Calculated properties

formula  symmetry  case  theory  remark  result
La2RuIrGe4  Amm2  193Ir Mössbauer effect  r2SCAN  -  isomer shift against Ir metal (Ir) 0.46 mm/s
melt-quenched amorphous Y2Hf2O7  -  -  r2SCAN+rVV10  a learned potential made the glass  Cahill-Pohl minimum thermal conductivity at 300 K 0.90 W/(m K); Cahill-Pohl minimum thermal conductivity at high temperature 1.0 W/(m K); longitudinal speed of sound 4.94 km/s; transverse speed of sound 2.61 km/s
CaPd2Au10  Fmmm  -  r2SCAN  -  colour CIELAB (L*) 80; colour CIELAB (a*) 2; colour CIELAB (b*) 6; colour CIELAB (C*) 6
Ca3NiIn3Ge2  P-62m  -  r2SCAN  -  volume 22.4 Å³/atom
Hf4GaSi(100)  P4/mcc  -  r2SCAN  -  work function 4.13 eV
Zr2FeAu  Pmc21  -  PBEsol+DMFT  -  largest lasting moment of a d shell in the paramagnet 0.350 μB; largest instantaneous moment of a d shell 1.783 μB; mass enhancement of the quasiparticles 1.195
Si₀.₆₁Ti₀.₂₅Al₀.₀₈Zr₀.₀₆O₁.₉₆ glass  -  -  r2SCAN with HSE06's shift  a learned potential made the glass  computed Tauc gap 4.512 eV; refractive index at 633 nm 1.730
melt-quenched amorphous La-doped HfO2 (19 cation % La)  -  -  r2SCAN+rVV10  a learned potential made the glass  density 8.734 g/cm³; Young's modulus 132.991 GPa; mean coordination of the cations 6.466; mean bond length 2.186 Å; formation energy -3.755 eV/atom
Ti3Mn2  P4/mmm  -  r2SCAN  -  states at the Fermi level per eV per atom of its element (Ti 3d) 0.83; states at the Fermi level per eV per atom of its element (Mn 3d) 0.89
La4Ni3O10  Cmce  (110) surface, ending in O over Ni, half a plane of O and LaO  r2SCAN  -  work function 4.68 eV
YSe2  P4/nmm  -  r2SCAN  -  colour CIELAB (L*) 61; colour CIELAB (a*) 18; colour CIELAB (b*) 20; colour CIELAB (C*) 27
K3Sr2PtO6  C2/m  -  r2SCAN  -  net magnetic moment 0.00 μB/atom
W4Te3Se9  P1  -  r2SCAN+rVV10  -  computed band gap 0.00 eV
HoBi2O4Br  P4/mmm  -  r2SCAN  -  vibrational free energy (50 K) 46 meV/atom; vibrational free energy (100 K) 43 meV/atom; vibrational free energy (200 K) 27 meV/atom; vibrational free energy (298 K) 2 meV/atom; vibrational free energy (600 K) -115 meV/atom; vibrational free energy (1000 K) -328 meV/atom
MgSO4  Cmcm  interstitial Mg  r2SCAN with HSE06 band edges  further charges may be stable  transition level above valence band (+2/0) 4.73 eV; transition level below conduction band (+2/0) 3.06 eV
PdNiGe  P4/nmm  -  PBEsol  -  formation energy -0.51 eV/atom